Calculated properties

* Ni₂SiZn (Fm3̄m): r2SCAN cell volume 178.0 Å³, number of formula units Z 4
* MoSe₄Ta₂ (C2/m): PBEsol cell volume 260.5 Å³, number of atoms in the cell 14
* FeGa₃Ir₂ (P4/mmm): r2SCAN cell volume (Z = 1) 78.38 Å³, volume per atom 13.06 Å³
* Sc2V2O7 (C2/m): r²SCAN+U cell volume 280.1 Å³, number of formula units Z 2
* LiCu2Si2 (I4/mmm): PBEsol cell volume 143.8 Å³, number of atoms in the cell 10, volume per atom 14.38 Å³
* BrCl₅GeRb₂ (I4mm): PBEsol cell volume (18 atoms) 501.4 Å³
* Hg3S2Se (Cmc21): Stillinger-Weber (force field) cell volume 626.0 Å³, number of atoms in the cell 24
* Nb6Ru2Al (C2/m): r2SCAN cell volume (18 atoms) 297.0 Å³, volume per atom 16.50 Å³